First-principles data

Q: What does r2SCAN give for GaFeRu2 (space group Fm-3m) (remark: metallic, and in good metals electrons carry most of the heat)?
A: The bulk-to-shear modulus ratio is 1.98, the longitudinal sound velocity v_L is 6.19 km/s, the transverse elastic wave velocity v_t is 3.40 km/s, the Debye-averaged speed of sound is 3.79 km/s, the Debye temperature is 477 K and the minimum lattice thermal conductivity is 1.3 W/m·K.